DFT results

compound, symmetry, theory, remark, result
Ti2P3, P63/mmc, r²SCAN, -, volume of the conventional unit cell (10 atoms) 172.9 Å³
Ga5AgSeS7, #160, r²SCAN, -, volume of the conventional unit cell (hexagonal axes) 825.1 Å³; number of formula units Z 3
Al2SbAs, #115, GGA-PBE, -, volume of the conventional unit cell 106.9 Å³; number of atoms in the cell 4
LiMgN, Pnma, MACE-MPA-0+D3(BJ) (machine-learned potential), -, volume of the conventional unit cell (12 atoms) 121.8 Å³
La3Ni2Sn7, #65, r²SCAN, -, volume of the conventional unit cell 594.7 Å³; number of atoms in the cell 24; volume per atom 24.78 Å³
lanthanum niobate (LaNbO4), #115, GGA-PBE, -, volume of the conventional unit cell 77.01 Å³; number of atoms in the cell 6; volume per atom 12.84 Å³
Cd7PdCl12F6, #149, HSE06+D3, -, volume of the conventional unit cell (26 atoms) 537.7 Å³; volume per atom 20.68 Å³
SrSi2-type barium disilicide, -, GGA-PBE, -, volume of the conventional unit cell (12 atoms) 308.2 Å³
FeIr2Ga4, #12, HSE06, doubtful, volume of the conventional unit cell (14 atoms) 211.0 Å³
CdGa2PbAs4, #121, r²SCAN, -, volume of the conventional unit cell (Z = 2) 418.6 Å³
CaAu4Zn2, #139, r²SCAN, -, volume of the conventional unit cell 255.5 Å³; number of formula units Z 2
Ti2NbTa2Si5, #160, GGA-PBE, -, "volume of the conventional unit cell (hexagonal axes, Z = 3) 505.0 Å³"